Simulation summary

Crystal & Space group & Theory & Remark & Result \\
\hline
monoclinic K$_{2}$InCr$_{2}$HfS$_{8}$ & No. 12 & r²SCAN & the magnetic order is undecided & total spin moment 5.00 μB per formula unit \\
tetragonal Fe$_{4}$Pt$_{3}$Ni & No. 139 & vdW-DF-cx & another spin order may be lower & net moment per formula unit 12.93 μB \\
hexagonal Ta$_{3}$Ti$_{2}$CN$_{4}$ & No. 187 & LDA & - & net magnetic moment 0.00 μB/formula unit \\
TiMnB & P-62m & r²SCAN & - & magnetic moment 1.64 μB/formula unit \\